First-principles data

ordered Hf0.75Ti0.25N (R-3m), Ta in dilute solid solution | DFT (r2SCAN) | heat of solution of Ta: -0.52 eV | heat of solution of Ta at saturation: 0.44 eV | change of volume by one atom of Ta: 1.8 Å³